Simulation summary

## Ga3Al3N4As2 [P3m1, trigonal]
r2SCAN meta-GGA results
refractive index at 193 nm: 2.209
extinction coefficient at 193 nm: 2.055